First-principles data

Formula & Functional & Remark & Inverse interface capacitance with relaxed ions [m²/F] & Added equivalent oxide thickness with relaxed ions [Å] \\
\hline
La$_{2}$O$_{3}$ (0001) [P$\bar{3}$m1] on Rh (111) [Fm$\bar{3}$m] & r²SCAN+rVV10 & an idealized interface; this method failed its lab check & -0.1 & 0.0 \\
PbZrO$_{3}$ (001) [Pbam] (distorted by relaxation) on TiC (100) [Fm$\bar{3}$m] & r²SCAN+rVV10 & it rests on a soft mode; an idealized interface; this method failed its lab check & 0.7 & 0.2 \\